Within DFT (LDA), MoTiN₂ [No. 160] is found to have a N(E) within ~0.2 eV of EF of 0.494 states/eV per atom and a mean Fermi speed of 2.236 10⁵ m/s.

Within DFT-PBEsol, Nb₂Au [No. 129] is found to have an enthalpy of formation of -0.1 eV/atom.

Within PET-OMAD-S (machine-learned potential), BaZn [No. 221] is found to have a polycrystalline longitudinal sound velocity of 2.883 km s⁻¹, an aggregate shear-wave velocity VS of 1.712 km s⁻¹ and a θD^el of 177.9 K.

fluorite-type SiO₂ [No. 225] was studied in DFT (LDA), where its ΔE relative to the rutile structure equals 1098 meV/atom.